DFT results

Within r2SCAN meta-GGA, CaNiGa3 [I4mm] is found to have a bulk modulus of 79 GPa.